Calculated properties

DD-r2SCANH run on Cl6GeK2Zn (R3, No. 146) finished: calculated smallest direct gap = 6.979 eV
r2SCAN shifted to the HSE06 gap run on BaNb2O8Sn (C2/m, No. 12) finished: onset of direct absorption at 1 per μm = 6.11 eV, calculated onset above band gap = 0.30 eV, onset of direct absorption at 10 per μm = 6.32 eV, direct absorption at 589 nm = 0.00 per μm, efficiency of an ideal solar cell 0.5 μm thick by direct absorption = 0.0 %
r2SCAN run on FeGaRhTa (F-43m, No. 216) finished: states at Fermi level with spin-orbit coupling = 0.31 per eV per atom
r2SCAN+rVV10 with HSE06 band edges run on Cu2Ga2Te3S (C2), N on S's site, in the growth that favours it most finished: formation energy with Fermi level at valence band top (charge 0) = 2.14 eV, formation energy with Fermi level at valence band top (charge -1) = 2.17 eV
r2SCAN+rVV10 run on CdInSbSe (R3m, No. 160), evaluated at temperature T = 600 K finished: lattice thermal conductivity within one 100 nm grain (a) = 1.6 W/(m K), lattice thermal conductivity within one 100 nm grain (b) = 1.6 W/(m K), lattice thermal conductivity within one 100 nm grain (c) = 1.4 W/(m K)
r2SCAN with HSE06 band edges run on Cu2GaInS4 (I-4, No. 82), N-for-S substitution finished: transition level above valence band (0/-1) = 0.78 eV, transition level below conduction band (0/-1) = 0.89 eV
r2SCAN+rVV10 run on FrCe2CuSe4 (Cmcm) finished: mean Bader basin volume (Fr) = 39.0 Å³, mean Bader basin volume (Ce) = 21.7 Å³, mean Bader basin volume (Cu) = 15.3 Å³, mean Bader basin volume (Se) = 35.0 Å³
r2SCAN run on Hf2NiPt5 (Pbam, No. 55) finished: plasma frequency = 2.31 eV, rms Fermi velocity = 7.15 ×10⁵ m/s, resistivity times mean free path = 72.7 ×10⁻¹⁶ Ω m², lowest plasma frequency = 2.27 eV, highest plasma frequency = 2.35 eV, resistivity times mean free path along best axis = 70.9 ×10⁻¹⁶ Ω m²
r2SCAN+rVV10 run on Br8ClPa2 (C2/m, No. 12) finished: formation energy = -1.67 eV per atom
r2SCAN run on InSn (P21/m, No. 11), tin-119 Mössbauer spectra finished: isomer shift against CaSnO3 or SnO2 (Sn) = 2.53 mm/s, quadrupole splitting (Sn) = 0.48 mm/s, field gradient Vzz (Sn) = -5.84 ×10²¹ V/m², field gradient's asymmetry (Sn) = 0.07
r2SCAN run on pyrite-type zinc diselenide finished: bulk over shear modulus = 2.19, longitudinal sound speed = 4.25 km/s, transverse sound speed = 2.26 km/s, mean sound speed = 2.53 km/s, Debye temperature = 273 K, minimum lattice thermal conductivity = 0.64 W/(m K)
r2SCAN+rVV10 run on actinium iodide (AcI3) (Cmcm, No. 63) finished: formation energy = -1.84 eV per atom